First-principles data

r2SCAN run on Ga2AlB3N2P4 (space group Cm, no. 8), +0.75% (001) biaxial strain finished: lowest optical-branch frequency at the BZ center (negative for an imaginary mode) = 102.5 cm⁻¹
r2SCAN run on WCoPt14 (space group P4/mmm, no. 123) finished: first-neighbor distance r(W–Pt) = 2.72 Å, first-neighbor distance r(Co–Pt) = 2.73 Å, shortest Pt–Pt bond length = 2.73 Å
rVV10 run on SnPt2S4Se2 (space group P3m1, no. 156), +3% uniaxial strain parallel to [1-100] finished: V/N = 21.6 Å3/atom
r2SCAN run on CaTi4N5 (space group R-3m, no. 166) finished: intermediate principal plasma energy normalized to the largest = 1, α_sol (flat surface) = 42 %, visible light transmittance of a film 200 nm thick = 2 %, −ε′/ε″ (555 nm) = 0.00, reflectivity R(λ = 555 nm) = 16 %, polarization contrast in reflectance at 555 nm = 8 points
r2SCAN run on Ba3Rh2ZrO9 (space group P63/mmc, no. 194) finished: root-mean-square displacement of Ba along one axis at 298 K = 0.086 Å, root-mean-square displacement of Rh along one axis at 298 K = 0.054 Å, root-mean-square displacement of Zr along one axis at 298 K = 0.058 Å, root-mean-square displacement of O along one axis at 298 K = 0.086 Å
r2SCAN run on Sr7Ca2Al3O12F3 (space group P1, no. 1) finished: conduction-band effective mass = 0.44 m0
r2SCAN run on ScZr5N4 (space group C2/m, no. 12) finished: reflectivity at 450 nm = 41 %, reflectivity at 550 nm = 49 %, reflectivity at 633 nm = 50 %, reflectivity at 650 nm = 51 %
r2SCAN+U run on CeSiBO5 (space group P31) finished: rigidity modulus = 73.6 GPa, elastic modulus = 191 GPa, Poisson's ratio σ = 0.30, density ρ = 4.73 g/cm^3, bulk modulus under hydrostatic loading = 155 GPa, Ranganathan–Ostoja-Starzewski anisotropy index = 0.04 [experiment: density = 4.61 g/cm³ (stillwellite)]
r2SCAN+rVV10 run on C11H9BrN2O2 (space group P-1, no. 2) finished: V/N = 10.4 Å3/atom
r2SCAN run on GaSc3AlN5 (space group P1) finished: highest Gamma-point phonon wavenumber of the calculated cell = 651.5 cm⁻¹, ΔH_mix relative to GaAl4N5 (I-4) and GaSc4N5 (I-4) = 35.45 meV atom⁻¹
r2SCAN+rVV10 run on Sr2GeSe3 (space group C2/c, no. 15) (remark: has imaginary modes) finished: most imaginary phonon frequency = -65 cm⁻¹, upper limit of the phonon spectrum = 221 cm⁻¹, maximum longitudinal phonon frequency at the Gamma point = 221 cm⁻¹
r2SCAN+rVV10 with HSE06 band edges run on SrIn2S4 (space group Fddd, no. 70), magnesium at the indium position, 32h position, fractional coordinates 0.09, 0, 0.95 (remark: further charges may be stable) finished: ZPL energy for electron capture by the 0 charge state = 2.47 eV, dFC (electron capture, initial charge state 0) = 0.77 eV, mean phonon energy ħω for electron capture at q = 0 = 25 meV, lower bound on the Huang–Rhys factor S for electron capture in charge state 0 = 30.5, classical barrier for electron capture by multiphonon emission at a center of charge 0 = 0.93 eV, photoluminescence peak energy for radiative recombination of a conduction-band electron with the defect in charge state 0 = 1.70 eV
HSE06 run on Hf3Zn5 (space group Pmmm) (remark: doubtful: it includes the strain energy of another functional's geometry) finished: formation energy from the elements = -0.13 eV atom⁻¹
r2SCAN+rVV10 run on NiSb(10-10) [P63/mmc] on top of PrB6(111) [Pm-3m] finished: work of separation W_sep = 0.84 J/m², shortest film–substrate distance = 2.32 Å, junction contact potential = 0.73 eV
r2SCAN run on Ta4CoNi (space group I422, no. 97) finished: interband imaginary permittivity ε″ at 0.5 eV = 71, interband imaginary permittivity ε″ at 0.75 eV = 57, interband imaginary permittivity ε″ at 1 eV = 50, interband imaginary permittivity ε″ at 1.25 eV = 43, interband imaginary permittivity ε″ at 1.5 eV = 39, interband imaginary permittivity ε″ at 2 eV = 26
DD-RSH-CAM run on Bi3InMo2O12 (space group C2/c, no. 15), indium-on-bismuth antisite defect, crystallographic site 4e, x/a = 0, y/b = 0.16, z/c = 0.25 finished: trap level Et − Ev (4+/3+) = 1.06 eV, trap depth Ec − Et (4+/3+) = 3.66 eV, trap level Et − Ev (0/-) = 3.58 eV, trap depth Ec − Et (0/-) = 1.13 eV, trap level Et − Ev (-/2-) = 3.90 eV, trap depth Ec − Et (-/2-) = 0.81 eV
r2SCAN+D3(BJ) run on In3GaAl4P8 (space group P3m1), Ge substituting for Al (site 2 of 4), 1 in 12 finished: substitutional energy = 2.08 eV
r2SCAN run on Ti2WPd (space group P4/mmm, no. 123) finished: Drude plasma energy ħΩ_p = 4.93 eV, rms electron group velocity at EF = 4.92 ×10⁵ m/s, ρ0λ product = 10.5 ×10⁻¹⁶ Ω m², minimum plasma frequency = 4.28 eV, largest principal plasma frequency = 6.02 eV, figure of merit ρλ along the optimal transport axis = 7.54 ×10⁻¹⁶ Ω m²
r2SCAN run on NaCd2Zn2As3 (space group R-3m, no. 166) finished: V/N = 22.8 Å3/atom
HSE06 run on La2PdCu3Ge4 (space group P-4m2, no. 115), neutral germanium-on-copper antisite defect (5-fold site), 30-atom simulation cell finished: density of states N(E) averaged over approximately EF ± 0.4 eV = 0.304 states/eV per atom
r2SCAN run on Rh6ZnIn5 (space group Cmmm) finished: interband imaginary permittivity ε″ at 3 eV = 12, interband imaginary permittivity ε″ at 5 eV = 8.8
r2SCAN run on double perovskite Sr2VMoO6 finished: magnetic moment per atom = 0.00 μB per atom
r2SCAN+rVV10 with HSE06 band edges run on BaNiF6(11-20) [R-3m] grown on CaZn2P2(0001) [P-3m1] finished: valence band discontinuity ΔEv (positive if higher in BaNiF6) = -3.53 eV, conduction band discontinuity ΔEc (positive if higher in BaNiF6) = -1.04 eV
r2SCAN run on Mg2MnAl3 (space group Ama2) finished: formation energy from the elements = -0.14 eV atom⁻¹